r2SCAN+SOC gives CsPo in P63/mmc (remark: doubtful: it includes the strain energy of another functional's geometry) an energy relative to the Pbam phase of -5.450 meV per atom.